Mg2SiS4 [I-4] was studied in r2SCAN+rVV10, where its total magnetic moment per formula unit equals 0.00 μB.
PdAuTe4 [P2/m] was studied in r²SCAN, where its total magnetic moment per formula unit equals 0.00 μB.
Within r2SCAN+rVV10, Ca2Al3Ge [R-3m] is found to have a total magnetic moment per formula unit of 0.00 μB.
Within PBE+U, K14Fe2O9 [P1] is found to have a total magnetic moment per formula unit of 0.00 μB.
Sc4CP2 [Pbam] was studied in r²SCAN (remark: the magnetic order is undecided), where its total magnetic moment per formula unit equals 1.22 μB.
Fe2Co [Fmmm] was studied in optB86b-vdW (remark: another spin order may be lower), where its total magnetic moment per formula unit equals 6.74 μB.
Within r2SCAN+U+rVV10, potassium hexachlorotungstate(IV) [C2/m] is found to have a total magnetic moment per formula unit of 0.00 μB.
Within DFT-LDA, UPdSn [P6_3/mmc] (remark: other calculations of this phase find no net moment) is found to have a total magnetic moment per formula unit of 2.49 μB.
TiVCu [P4/nmm] was studied in r²SCAN, where its total magnetic moment per formula unit equals 0.00 μB.
Within r2SCAN+rVV10, (OF2)(PF5) [P-1] is found to have a total magnetic moment per formula unit of 0.00 μB.
Within r2SCAN+rVV10, C13H14Cl2CoN2 [P21/m] is found to have a total magnetic moment per formula unit of 0.00 μB.
Na2Ba4O5 [R-3m] was studied in r2SCAN+rVV10, where its total magnetic moment per formula unit equals 0.00 μB.
Within HSE, Ba3Cu2ScInO5Te2 [Cmcm] is found to have a total magnetic moment per formula unit of 0.00 μB.
Within r2SCAN+rVV10, NaCaBr3 [R-3] is found to have a total magnetic moment per formula unit of 0.00 μB.
SbVS4 [C2/m] was studied in HSE06+D3(BJ) (remark: other calculations of this phase find no net moment), where its total magnetic moment per formula unit equals 1.98 μB.
Ba2Po5Te [P4/mmm] was studied in r²SCAN, where its total magnetic moment per formula unit equals 0.00 μB.
Within PBE+D3, P2NH3I4 [P1] is found to have a total magnetic moment per formula unit of 0.00 μB.
Within r2SCAN+D4, ZrGeTe4 [Cmc2_1] is found to have a total magnetic moment per formula unit of 0.00 μB.
Within r²SCAN, K2PdSb2 [Cmcm] is found to have a total magnetic moment per formula unit of 0.00 μB.
Zr3Mn2Al [P4/mmm] was studied in r²SCAN, where its total magnetic moment per formula unit equals 0.00 μB.
TlPN2 [R32] was studied in r2SCAN+rVV10, where its total magnetic moment per formula unit equals 0.00 μB.
potassium orthovanadate [P2_13] was studied in r2SCAN+rVV10, where its total magnetic moment per formula unit equals 0.00 μB.
Within r2SCAN+rVV10, Rb2LiPdBr6 [R-3m] is found to have a total magnetic moment per formula unit of 1.0 μB.
BaPdTe [P213] was studied in r²SCAN, where its total magnetic moment per formula unit equals 0.00 μB.